DFT results

formula, space group, method, result
GdMnO3, Pnma, r²SCAN, spin moment of Gd 6.85 μB; spin moment of Mn 3.27 μB
GaGd4SbS9, No. 41, RPBE, spin moment of Gd 6.90 μB